Computed values

r²SCAN gives GeHf$_2$O$_8$Si in Pmma, #51 a harmonic average of the effective mass of holes over crystal directions of 1.773 mₑ.

r²SCAN gives tetragonal SZO (pressure: 12 GPa) (remark: doubtful) a harmonic average of the effective mass of holes over crystal directions of 0.799 mₑ.

r²SCAN predicts that BeF$_4$Na$_2$ in I$\bar{4}$2m, #121 has a harmonic average of the effective mass of holes over crystal directions of 4.197 mₑ.

r²SCAN gives KO$_3$Zr in C2/m, #12 (remark: doubtful: two programs disagree under PBEsol) a harmonic average of the effective mass of holes over crystal directions of 3.079 mₑ.

rVV10 predicts that Br$_6$RhSc in C2, #5 (remark: doubtful) has a harmonic average of the effective mass of holes over crystal directions of 2.127 mₑ.

TASK predicts that Sr2ScTaO6 in P4/mmm (remark: doubtful) has a harmonic average of the effective mass of holes over crystal directions of 0.773 mₑ.

PBEsol+D3(BJ) gives CaSbO2Cl in P21/m a harmonic average of the effective mass of holes over crystal directions of 1.064 mₑ.

r²SCAN gives Al$_2$Cu$_4$GaInO$_8$ in C2/m, #12 a harmonic average of the effective mass of holes over crystal directions of 1.081 mₑ and an enthalpy of mixing ΔH$_{mix}$ from the P2/m end members Cu$_2$AlGaO$_4$ and Cu$_2$AlInO$_4$ of 15.43 meV per atom.

GGA-PBEsol gives MoNb$_2$O$_8$ in P1, #1 a harmonic average of the effective mass of holes over crystal directions of 2.080 mₑ, a Voigt–Reuss–Hill shear modulus of 54.80 GPa, a polycrystalline Young's modulus (Hill) of 146.0 GPa, a Poisson's ratio ν$_H$ in the Hill approximation of 0.332 and a polycrystalline longitudinal sound velocity of 7.014 km s⁻¹.

rev-vdW-DF2 predicts that SrCaGe2TeS3 in Pm has a harmonic average of the effective mass of holes over crystal directions of 1.130 mₑ.

GGA-PBEsol predicts that MgPb$_4$SeTe$_4$ in I4/mmm, #139 (remark: doubtful) has a harmonic average of the effective mass of holes over crystal directions of 0.136 mₑ.

PBEsol+D3 gives Ag$_2$AlGaTe$_4$ in I$\bar{4}$, #82 a harmonic average of the effective mass of holes over crystal directions of 0.185 mₑ.